Task: estimate the r²SCAN result for NiCuZnAl (F-43m).
Answer: DOS(EF) 0.32 per eV per atom

Task: estimate the r²SCAN result for Y4NiAl (F-43m).
Answer: DOS(EF) 1.01 per eV per atom

Task: estimate the r²SCAN result for SrPd3Si2 (P6/mmm).
Answer: DOS(EF) 0.50 per eV per atom

Task: estimate the r²SCAN result for Pd7InBi2Te2 (I4/mmm).
Answer: DOS(EF) 0.35 per eV per atom

Q: What does r2SCAN+rVV10 give for SnBiP (C2/m)?
A: The DOS(EF) is 0.41 per eV per atom.

Task: estimate the r²SCAN result for YMgNi10 (Pmmm).
Answer: DOS(EF) 0.79 per eV per atom

Task: estimate the r²SCAN result for rock-salt LuSe (Fm-3m).
Answer: DOS(EF) 0.46 per eV per atom

Q: What does r2SCAN+rVV10 give for Tl3UPu3Te8 (R-3m)?
A: The DOS(EF) is 0.21 per eV per atom.

Task: estimate the r²SCAN result for beta-Mn-type Pd3Ag2S.
Answer: DOS(EF) 0.39 per eV per atom

Q: What does r²SCAN give for ordered Ta3Ga0.5Al0.5 (R-3)?
A: The DOS(EF) is 1.02 per eV per atom.

Task: estimate the r²SCAN result for Y3Cu2Al9 (Immm).
Answer: DOS(EF) 0.26 per eV per atom

Q: What does r²SCAN give for Ba4GaSn3 (Pmm2)?
A: The DOS(EF) is 0.39 per eV per atom.